First-principles data

formula, symmetry, theory, remark, result
monoclinic Bi6Ca2In3Sr, #12, PBEsol, -, cell volume V 694.1 Å³; number of atoms in the cell 24
monoclinic AlGe3N5, #12, r2SCAN, -, cell volume V (108 atoms) 1284 Å³; volume per atom 11.89 Å³
Mg2ZrBr6, P21/m, r2SCAN+rVV10, -, cell volume V 472.7 Å³; number of atoms in the cell 18; volume per atom 26.26 Å³
tetragonal Ge4HgS5, #139, r2SCAN, -, cell volume V (Z = 2) 412.2 Å³; volume per atom 20.61 Å³
tetragonal AuMoV2, #123, HSE06, -, cell volume V (Z = 1) 58.70 Å³; volume per atom 14.67 Å³
cubic Ge13Ir4Tb3, #223, r2SCAN, -, cell volume V 726.4 Å³; number of formula units Z 2
orthorhombic CaCl4Na2, #65, WC, -, cell volume V 366.2 Å³; number of atoms in the cell 14
tetragonal CoRh2Ta, #123, PBEsol, -, cell volume V (Z = 1) 53.64 Å³
rhombohedral Ba4HfO6, #167, PBEsol, -, cell volume V (hexagonal axes) 1185 Å³; number of atoms in the cell 66
tetragonal Cd3MgO4, #115, r2SCAN, -, cell volume V 121.5 Å³; number of formula units Z 1
tetragonal Hf2Mg2Zr, #139, PET-OMat-S (machine-learned potential), -, cell volume V 225.2 Å³; number of atoms in the cell 10; volume per atom 22.52 Å³
orthorhombic ClO2Rb, #63, r2SCAN+D4, -, cell volume V 314.3 Å³; number of formula units Z 4
La6FeSn2, Fm-3m, r2SCAN, -, cell volume V (Z = 4) 1111 Å³
BaAu2Sn2, P4/nmm, PBEsol, -, cell volume V 256.0 Å³; number of formula units Z 2
monoclinic AsSb3SeTe5, #8, LDA, -, cell volume V 580.6 Å³; number of formula units Z 2; volume per atom 29.03 Å³
monoclinic N2O3Rb2S3, #6, AM05, -, cell volume V 231.8 Å³; number of atoms in the cell 10; volume per atom 23.18 Å³
orthorhombic Mn2Ni3Pt2, #65, MACE-MPA-0 (machine-learned potential), -, cell volume V 183.5 Å³; number of formula units Z 2; volume per atom 13.10 Å³
TlAg16Ga7B8O32, P1, r2SCANh, -, cell volume V (64 atoms) 725.1 Å³
tetragonal ordered InSb0.5P0.5, #99, LDA, -, cell volume V (4 atoms) 97.42 Å³
tetragonal Ga2In2Y, #139, N12, -, cell volume V 230.6 Å³; number of atoms in the cell 10
rhombohedral ClF6Na3Sn2, #167, vdW-DF-cx, -, "cell volume V (hexagonal axes, Z = 6) 1246 Å³; volume per atom 17.30 Å³"
In3AlNSb3, Amm2, HSE06, -, cell volume V (Z = 2) 446.6 Å³
trigonal Ag2Ga2LaMg, #164, HSE06, -, cell volume V (6 atoms) 128.2 Å³
hexagonal AlC2Nb4, #194, r2SCAN, -, cell volume V 201.0 Å³; number of atoms in the cell 14; volume per atom 14.36 Å³
Rn, Fm-3m, LDA, -, cell volume V 219.2 Å³; number of atoms in the cell 4
rhombohedral HfS6SnTi, #146, rev-vdW-DF2, -, "cell volume V (hexagonal axes, Z = 3) 585.0 Å³; volume per atom 21.67 Å³"
cubic As3In4P, #215, r2SCAN, -, cell volume V 221.1 Å³; number of formula units Z 1
tetragonal Bi3CsZn4, #123, r2SCAN, -, cell volume V 238.9 Å³; number of atoms in the cell 8; volume per atom 29.86 Å³
monoclinic C2Hf2N3Ti3, #8, SevenNet-0 (machine-learned potential), -, cell volume V 215.4 Å³; number of atoms in the cell 20
rhombohedral GeS3Zn, #148, LDA, doubtful: it relaxed to a cell whose proportions differ from the given one's by over 8%, cell volume V (hexagonal axes) 541.0 Å³; number of atoms in the cell 30
monoclinic LuO6Pb2Sb, #14, r2SCANh, -, cell volume V (20 atoms) 279.4 Å³
antifluorite lithium sulfide, -, MS2, -, cell volume V 179.5 Å³; number of atoms in the cell 12